Calculated properties

Crystal & Space group & System & Theory & Remark & Surface energy [J/m²] \\
\hline
LaPdCd2 & Cmcm & (010) surface plane & r2SCAN+rVV10 & - & 1.26 \\
Cu2TiTe3 & C2/m & (40-1) surface plane & r2SCAN+rVV10 & - & 0.39 \\
Mg2RuGa & P6_3/mmc & (10-10) surface plane, film thickness 3.7 Å & PET-OMAD-S (machine-learned potential) & - & 1.32 \\
CsBiUO6 & Imma & (100) surface & r²SCAN & - & 0.51 \\
Ba19Ga9N9 & C2/m & (100) surface plane & r2SCAN+rVV10 & - & 0.54 \\
La3Mg3Ni2Al & P-62m & (0001) surface plane, ISPIN = 1 & PBEsol & - & 0.97 \\
Cu3FeS4 & I-42m & (114) surface plane & r²SCAN & - & 0.64 \\
ScHfIr2 & P4/mmm & (110) surface plane, film thickness 8.8 Å & HISS & doubtful: it includes the strain energy of another functional's geometry & 2.27 \\
Ca3Mg2Ni13 & R-3m & (10-11) surface & r2SCAN+rVV10 & - & 1.80 \\
TiNb5Mo6 & Immm & (001) surface plane, film thickness 13.5 Å & PET-MAD-S 1.6 (machine-learned potential) & - & 2.58 \\
Ca3Al2O6 (tricalcium aluminate) & R3c & (01-12) surface plane & r²SCAN & - & 1.28 \\
MgCd2Se3 & P-3m1 & (11-20) surface plane, film thickness 7.9 Å & HSE06 & - & 0.50 \\
Mn2Rh4SnGe & P4/mmm & (112) surface plane & r²SCAN & - & 1.51 \\
CrWN2 & R3m & (11-20) surface plane, film thickness 8.5 Å & HSE06 & not the ground state; doubtful: it includes the strain energy of another functional's geometry & 1.79 \\
MnCo4 & I4/m & (101) surface plane, film thickness 8.7 Å & HSE06 & doubtful: it includes the strain energy of another functional's geometry & 2.32 \\
sulvanite Cu3NbTe4 & - & (110) surface plane, outermost layer a half layer of Cu2Te2, subsurface CuNbTe2 & r2SCAN+rVV10 & - & 0.72 \\